Q: What does HSE06 give for a vanadium-for-silicon substitution in amorphous SiN₁.₃₃₃ (mean over sites) (remark: this method failed its lab check in oxides; a learned potential made the glass; only 2 of 6 sites gave a value)?
A: The Hubbard correlation energy U_eff of the center with charge -1 is 1.57 eV.

Task: estimate the HSE06 result for a native oxygen interstitial (Oᵢ) in amorphous HfO₂ (mean over sites) (remark: this method failed its lab check; a learned potential made the glass).
Answer: Hubbard correlation energy U_eff of the center with charge 0 1.19 eV and Hubbard correlation energy U_eff of the center with charge -1 -0.69 eV